According to r²SCAN, orthorhombic AgNa3S2 (Ibam) has a rms displacement along one axis at 0 K (Na) of 0.071 Å, a rms displacement along one axis at 0 K (Ag) of 0.054 Å and a rms displacement along one axis at 0 K (S) of 0.057 Å.